First-principles data

Ca₂Se₄Si (P2₁/m, No. 11) by DFT-PBEsol → volume of the unit cell 345.2 Å³, number of formula units Z 2
Na2TlInBr4 (Amm2) by r2SCAN+rVV10 → volume of the unit cell (16 atoms) 473.3 Å³, volume per atom 29.58 Å³
Pt₂RhSn₄ (C2/m, No. 12) by HISS → volume of the unit cell (Z = 2) 286.1 Å³
AuF₆HfRb₃ (P4/mbm, No. 127) by DFT-r2SCAN → volume of the unit cell (Z = 2) 487.7 Å³, volume per atom 22.17 Å³
HgPt₂Zn (Pmmm, No. 47) by DFT-r2SCAN → volume of the unit cell 63.96 Å³, number of formula units Z 1
K2I4O11 (P1) by DFT-HSE06 → volume of the unit cell 329.6 Å³, number of atoms in the cell 17
CPd₂ (I4/mcm, No. 140) by PET-MAD-S 1.6 (machine-learned potential) → volume of the unit cell (12 atoms) 142.5 Å³
SiV₂ (I4/mcm, No. 140) by SevenNet-l3i5 (machine-learned potential) → volume of the unit cell (Z = 4) 158.5 Å³
Rb2TaBr6 (Fm-3m) by BEEF-vdW → volume of the unit cell (Z = 4) 1303 Å³
La2Pt3Zn14 (R-3m) by DFT-r2SCAN → volume of the unit cell (hexagonal axes) 943.4 Å³, number of atoms in the cell 57
CsIn₂O₂Rb (Cm, No. 8) by DFT-PBEsol → volume of the unit cell 308.0 Å³, number of formula units Z 2
cubic perovskite strontium titanium oxide by rigid-ion Morse (force field) → volume of the unit cell 60.36 Å³, number of atoms in the cell 5
BiIn₄S₁₂Sb₃ (Pm, No. 6) by DFT-r2SCAN → volume of the unit cell 491.0 Å³, number of atoms in the cell 20
Ca2CrRuO6 (P21/c) by DFT-r2SCAN → volume of the unit cell (20 atoms) 217.2 Å³
NdO₃Y (P3m1, No. 156) by DFT-PBE → volume of the unit cell 72.77 Å³, number of atoms in the cell 5
Nb₂NiO₈Sn (C2/m, No. 12) by DFT-PBE → volume of the unit cell (24 atoms) 336.8 Å³